r²SCAN predicts that Ra2CaPuO6 in C2/m has a b-axis hole effective mass of 3.2 m_e and an a-axis hole mass mh,a of 4.7 m_e.

r2SCAN+U+rVV10 gives K6Fe3Br14 in P1 an a-axis hole mass mh,a of 5.5 m_e.

r²SCAN predicts that Sr3LaCu4O8 in Pmc21 has a b-axis hole effective mass of 0.33 m_e, a mh* (∥ c) of 0.33 m_e and an a-axis hole mass mh,a of 3.0 m_e.

r2SCAN+rVV10 gives Bi2CuS3 in #2 a mh* at 15° from [11−1] of 0.47 m_e, a hole eff. mass (21° from bc-plane normal) of 0.94 m_e and a mh* at 12° from [011] of 1.4 m_e.